Computed values

We ran r2SCAN+U on ZnNiGeO<sub>4</sub> (space group P4<sub>1</sub>22) and found that its energy above the convex hull is 48 meV per atom and its density ρ is 6.09 g/cm^3.
When Rb<sub>3</sub>Pm<sub>2</sub>DyO<sub>6</sub> (space group C2/m) is calculated with r2SCAN (remark: 4f levels left out), the energy above the convex hull is 3 meV per atom and the density ρ is 6.18 g/cm^3.
When Sr<sub>2</sub>CaPbSe<sub>4</sub> (space group P2/m) is calculated with r2SCAN+rVV10, the energy above the convex hull is 21 meV per atom, the cohesive energy E<sub>c</sub> is 4.43 eV per atom, the density ρ is 5.28 g/cm^3 and the formation energy E<sub>f</sub> calculated with spin–orbit coupling (SOC) is -1.896 eV per atom.
When Na<sub>2</sub>Fe<sub>2</sub>NpO<sub>6</sub> (space group Cm) is calculated with r2SCAN+U, the energy above the convex hull is 103 meV per atom, the density ρ is 5.73 g/cm^3 and the formation energy E<sub>f</sub> calculated with spin–orbit coupling (SOC) is -2.262 eV per atom.
When ZnPdCl<sub>6</sub> (space group P-31c) is calculated with r2SCAN+rVV10, the energy above the convex hull is 0.0 meV per atom, the cohesive energy E<sub>c</sub> is 2.68 eV per atom and the density ρ is 3.56 g/cm^3.
We ran r2SCAN+rVV10 on MnPdO<sub>6</sub> (space group P1) and found that its energy above the convex hull is 578 meV per atom, its cohesive energy E<sub>c</sub> is 3.53 eV per atom and its density ρ is 4.65 g/cm^3.
We ran r2SCAN+rVV10 on CsNaMg<sub>2</sub>As<sub>2</sub> (space group P4mm) and found that its energy above the convex hull is 42 meV per atom, its cohesive energy E<sub>c</sub> is 2.72 eV per atom and its density ρ is 3.43 g/cm^3.
When Ca<sub>3</sub>AtCl<sub>5</sub> (space group Cmmm) is calculated with r2SCAN+rVV10, the energy above the convex hull is 50 meV per atom, the density ρ is 3.08 g/cm^3 and the formation energy E<sub>f</sub> calculated with spin–orbit coupling (SOC) is -2.528 eV per atom.